DFT results

PBE predicts that NdPdSn in P-62m has a cell volume V (Z = 3) of 211.0 Å³.

r²SCAN+U gives tetragonal Sr₂FeZrO₆ in P4/mmm a unit-cell volume of 129.3 Å³ and a number of formula units Z of 1.

SevenNet-0 (machine-learned potential) predicts that orthorhombic Hf₂VTiN₄ in Pmm2 has a cell volume V (Z = 1) of 84.29 Å³.

rVV10 gives monoclinic C₁₄H₄S₁₂ in P2₁ a volume of the conventional unit cell of 944.2 Å³, a number of formula units Z of 2 and a volume per atom of 15.74 Å³.

r2SCAN predicts that tetragonal UOTe in P4/nmm has a unit cell volume of 124.3 Å³ and a number of atoms in the cell of 6.

PBEsol gives Bi2S3 in P31c a volume of the conventional unit cell (20 atoms) of 496.0 Å³.

LDA gives cubic Sc₂Ru₆C in Fm-3m a conventional cell volume of 481.4 Å³, a number of formula units Z of 4 and a volume per atom of 13.37 Å³.

MS2 gives rhombohedral KNbS₃ in R3m a cell volume V (hexagonal axes, 15 atoms) of 357.9 Å³.